Calculated properties

V-Pd-Al compound VPdAl2 (P4/mmm, tetragonal) by r2SCAN → atomisation energy per atom 4.57 eV atom⁻¹, density of states at the Fermi energy 0.36 per eV per atom, γ<sub>bare</sub> 3.40 mJ/(mol K²), volumetric mass density 6.07 g cm⁻³
TiCrMn2 (Fm-3m) by r2SCAN → atomisation energy per atom 3.70 eV atom⁻¹, density of states at the Fermi energy 0.89 per eV per atom, γ<sub>bare</sub> 8.40 mJ/(mol K²), volumetric mass density 6.24 g cm⁻³
Sr15Ca (P4/mmm) by r2SCAN → atomisation energy per atom 1.81 eV atom⁻¹, density of states at the Fermi energy 0.69 per eV per atom, γ<sub>bare</sub> 26.1 mJ/(mol K²), volumetric mass density 2.50 g cm⁻³
K<sub>2</sub>PaNpTe<sub>4</sub> (No. 10) by r²SCAN+rVV10 → atomisation energy per atom 4.24 eV atom⁻¹, density of states at the Fermi energy 0.27 per eV per atom, γ<sub>bare</sub> 5.04 mJ/(mol K²), volumetric mass density 6.09 g cm⁻³, SOC-corrected formation energy -1.252 eV atom⁻¹
BaRh<sub>2</sub>In (No. 166) by r2SCAN → atomisation energy per atom 4.23 eV atom⁻¹, density of states at the Fermi energy 0.89 per eV per atom, γ<sub>bare</sub> 8.40 mJ/(mol K²), volumetric mass density 7.34 g cm⁻³
GdFeB<sub>4</sub> (No. 55) by r2SCAN → atomisation energy per atom 6.12 eV atom⁻¹, density of states at the Fermi energy 0.20 per eV per atom, γ<sub>bare</sub> 2.76 mJ/(mol K²), volumetric mass density 7.27 g cm⁻³
Ce<sub>2</sub>NiCrS<sub>5</sub> (No. 36) by r2SCAN → atomisation energy per atom 5.06 eV atom⁻¹, density of states at the Fermi energy 0.45 per eV per atom, γ<sub>bare</sub> 9.63 mJ/(mol K²), volumetric mass density 5.18 g cm⁻³
CeMg (No. 123) by r2SCAN → atomisation energy per atom 2.86 eV atom⁻¹, density of states at the Fermi energy 1.01 per eV per atom, γ<sub>bare</sub> 4.78 mJ/(mol K²), volumetric mass density 4.55 g cm⁻³; vs lab value: CeMg (CsCl type, Pm-3m): Sommerfeld coefficient = 40 mJ/(mol K²) (low-temperature value, magnetically ordered state)
MgNiIrGa (No. 216) by r2SCAN → atomisation energy per atom 4.50 eV atom⁻¹, density of states at the Fermi energy 0.32 per eV per atom, γ<sub>bare</sub> 3.00 mJ/(mol K²), volumetric mass density 10.65 g cm⁻³, SOC-corrected formation energy -0.403 eV atom⁻¹
LaTh2PuS4 (P2/m) by r2SCAN → atomisation energy per atom 6.02 eV atom⁻¹, density of states at the Fermi energy 0.53 per eV per atom, γ<sub>bare</sub> 9.92 mJ/(mol K²), volumetric mass density 8.54 g cm⁻³, SOC-corrected formation energy -2.136 eV atom⁻¹
In<sub>8</sub>Se (No. 139) by r2SCAN → atomisation energy per atom 2.47 eV atom⁻¹, density of states at the Fermi energy 0.45 per eV per atom, γ<sub>bare</sub> 9.45 mJ/(mol K²), volumetric mass density 6.95 g cm⁻³
VCoSi (P21/m) by r2SCAN → atomisation energy per atom 5.21 eV atom⁻¹, density of states at the Fermi energy 0.44 per eV per atom, γ<sub>bare</sub> 3.09 mJ/(mol K²), volumetric mass density 6.43 g cm⁻³
TiNb<sub>5</sub>Mn<sub>6</sub> (No. 71) by r2SCAN → atomisation energy per atom 4.70 eV atom⁻¹, density of states at the Fermi energy 0.33 per eV per atom, γ<sub>bare</sub> 9.2 mJ/(mol K²), volumetric mass density 8.33 g cm⁻³
Ce2CuIn8 (P4/mmm) by r2SCAN → atomisation energy per atom 3.24 eV atom⁻¹, density of states at the Fermi energy 0.53 per eV per atom, γ<sub>bare</sub> 13.6 mJ/(mol K²), volumetric mass density 7.71 g cm⁻³
BaPdNpTe<sub>3</sub> (No. 11) by r²SCAN+rVV10 → atomisation energy per atom 4.51 eV atom⁻¹, density of states at the Fermi energy 0.33 per eV per atom, γ<sub>bare</sub> 4.62 mJ/(mol K²), volumetric mass density 7.11 g cm⁻³
MgAgIn14 (P4/mmm) by r2SCAN → atomisation energy per atom 2.39 eV atom⁻¹, density of states at the Fermi energy 0.35 per eV per atom, γ<sub>bare</sub> 13.4 mJ/(mol K²), volumetric mass density 7.20 g cm⁻³
La<sub>5</sub>Y (No. 123) by r2SCAN → atomisation energy per atom 3.98 eV atom⁻¹, density of states at the Fermi energy 1.08 per eV per atom, γ<sub>bare</sub> 15.30 mJ/(mol K²), volumetric mass density 5.75 g cm⁻³
Ce<sub>6</sub>Ru<sub>2</sub>Pb (No. 12) by r2SCAN → atomisation energy per atom 4.77 eV atom⁻¹, density of states at the Fermi energy 1.77 per eV per atom, γ<sub>bare</sub> 37.62 mJ/(mol K²), volumetric mass density 8.86 g cm⁻³, SOC-corrected formation energy -0.409 eV atom⁻¹
Cr<sub>2</sub>Rh<sub>3</sub> (No. 139) by r2SCAN → atomisation energy per atom 4.79 eV atom⁻¹, density of states at the Fermi energy 1.01 per eV per atom, γ<sub>bare</sub> 11.95 mJ/(mol K²), volumetric mass density 10.13 g cm⁻³
Ti<sub>3</sub>Mn<sub>8</sub>In (No. 8) by r2SCAN → atomisation energy per atom 3.62 eV atom⁻¹, density of states at the Fermi energy 0.60 per eV per atom, γ<sub>bare</sub> 17.0 mJ/(mol K²), volumetric mass density 6.51 g cm⁻³
In<sub>4</sub>Sn (No. 12) by r2SCAN → atomisation energy per atom 2.53 eV atom⁻¹, density of states at the Fermi energy 0.43 per eV per atom, γ<sub>bare</sub> 5.05 mJ/(mol K²), volumetric mass density 7.20 g cm⁻³, SOC-corrected formation energy 0.045 eV atom⁻¹
V<sub>5</sub>ZnAl<sub>4</sub> (No. 123) by r2SCAN → atomisation energy per atom 4.19 eV atom⁻¹, density of states at the Fermi energy 0.66 per eV per atom, γ<sub>bare</sub> 15.6 mJ/(mol K²), volumetric mass density 4.95 g cm⁻³
In<sub>16</sub>Sn<sub>12</sub>Bi (No. 8) by r2SCAN → atomisation energy per atom 2.67 eV atom⁻¹, density of states at the Fermi energy 0.42 per eV per atom, γ<sub>bare</sub> 28.7 mJ/(mol K²), volumetric mass density 6.92 g cm⁻³, SOC-corrected formation energy 0.085 eV atom⁻¹
YbAmO4 (R-3m) by r2SCAN → atomisation energy per atom 5.63 eV atom⁻¹, density of states at the Fermi energy 0.28 per eV per atom, γ<sub>bare</sub> 3.90 mJ/(mol K²), volumetric mass density 10.78 g cm⁻³, SOC-corrected formation energy -3.124 eV atom⁻¹